Calculated properties

At the the study of a defect (r2SCAN+rVV10, along one configuration coordinate) level, Te-site Ge (Ge_Te) in ordered Cd₀.₈₇₅Zn₀.₁₂₅Te (space group F4̄3m) shows a FWHM of the defect emission band at 300 K of 0.26 eV and a HR factor of the defect of 13.2.

According to the study of a defect (r2SCAN+rVV10, along one configuration coordinate), S-site Sb (Sb_S) in ordered Hg₀.₂₅Cd₀.₇₅S (space group P4̄3m) has a FWHM of the defect emission band at 300 K of 0.32 eV and a HR factor of the defect of 15.5.

According to the study of a defect (r2SCAN, along one configuration coordinate), Ge-site vanadium in ordered MgSn₀.₅Ge₀.₅P₂ (space group I4̄) has a FWHM of the defect emission band at 300 K of 0.23 eV and a HR factor of the defect of 3.8.

At the the study of a defect (r2SCAN+rVV10, along one configuration coordinate) level, Ru on Cu's site in Cu2InAlTe4 (space group I-4) shows a FWHM of the defect emission band at 300 K of 0.19 eV and a HR factor of the defect of 7.4.